Computed values

We ran MACE-MPA-0 (machine-learned potential) on GaAl<sub>2</sub>As<sub>3</sub> in P3m1 and found that its conventional cell volume is 140.8 Å³, its number of atoms in the cell is 6 and its volume per atom is 23.47 Å³. When Pd3Be in Cmcm is calculated with r2SCAN meta-GGA, the volume of the unit cell (16 atoms) is 209.1 Å³. We ran DFT (PBEsol) on tin in P6<sub>3</sub>/mmc and found that its cell volume V (8 atoms) is 279.2 Å³. When WMo<sub>2</sub> in Fmmm is calculated with DFT (PBE), the cell volume is 191.2 Å³ and the number of atoms in the cell is 12. When Hf<sub>2</sub>SnNbO<sub>8</sub> in Cmm2 is calculated with DFT (PBEsol), the unit cell volume is 297.0 Å³, the number of atoms in the cell is 24 and the volume per atom is 12.37 Å³. When CdAl<sub>6</sub>As<sub>4</sub>Se<sub>4</sub> in F-43m is calculated with r²SCAN+rVV10, the unit-cell volume is 1454 Å³ and the number of formula units Z is 4. We ran PW91 on potassium auride oxide in Pm-3m and found that its volume of the conventional unit cell is 148.6 Å³, its number of atoms in the cell is 5 and its volume per atom is 29.73 Å³. We ran vdW-DF on Ba<sub>2</sub>IrNiO<sub>6</sub> in Fm-3m and found that its cell volume is 554.2 Å³ and its number of formula units Z is 4. We ran DFT (PBEsol) on Ni<sub>3</sub>Zn<sub>2</sub>Al in Cmmm and found that its conventional cell volume (Z = 2) is 138.6 Å³ and its volume per atom is 11.55 Å³. When CoAu<sub>2</sub>Cu<sub>3</sub> in P2/m is calculated with DFT (PBE), the conventional cell volume (6 atoms) is 83.60 Å³. We ran r2SCAN meta-GGA on strontium hexafluorogermanate in R-3m and found that its unit-cell volume (hexagonal axes) is 297.8 Å³ and its number of atoms in the cell is 24. We ran r2SCAN meta-GGA on NbCoNiCu in Pmmm and found that its unit cell volume is 49.36 Å³ and its number of formula units Z is 1. We ran DFT (PBE) on MnFe<sub>2</sub>Pd<sub>3</sub> in P4/mmm and found that its cell volume (Z = 1) is 85.51 Å³. When dizirconium silicide in I4/mcm is calculated with r2SCAN meta-GGA, the cell volume (Z = 4) is 232.9 Å³. We ran r2SCAN meta-GGA on HoMnAl in Imma and found that its volume of the unit cell is 235.7 Å³, its number of atoms in the cell is 12 and its volume per atom is 19.64 Å³. When RbAg2PS4 in I-42m is calculated with r²SCAN+rVV10, the unit-cell volume (Z = 2) is 364.2 Å³ and the volume per atom is 22.76 Å³. We ran vdW-DF-cx on HfSe3 in P21/m and found that its unit cell volume (Z = 2) is 182.6 Å³ and its volume per atom is 22.82 Å³. When sodium tellurate in Pbcn is calculated with revTPSS, the unit cell volume is 373.5 Å³ and the number of atoms in the cell is 28. When LiRu<sub>2</sub>B<sub>2</sub> in P4/mbm is calculated with HSE06 hybrid DFT, the cell volume V is 94.19 Å³ and the number of atoms in the cell is 10. When EuPd<sub>3</sub>Al<sub>2</sub> in P6/mmm is calculated with r2SCAN meta-GGA, the unit cell volume (Z = 1) is 108.5 Å³. We ran r2SCAN meta-GGA on NbCo<sub>2</sub>B<sub>2</sub> in P2<sub>1</sub>/m and found that its unit cell volume (10 atoms) is 96.40 Å³ and its volume per atom is 9.640 Å³. We ran DFT (PBE) on TaTiC2 in P-6m2 and found that its unit-cell volume is 50.76 Å³ and its number of formula units Z is 1. We ran LAK on tin dioxide in Fd-3m and found that its cell volume V is 721.3 Å³ and its number of atoms in the cell is 48. When CsCd<sub>2</sub>Sb<sub>2</sub> in I4/mmm is calculated with r²SCAN+rVV10, the unit cell volume (10 atoms) is 337.7 Å³ and the volume per atom is 33.77 Å³.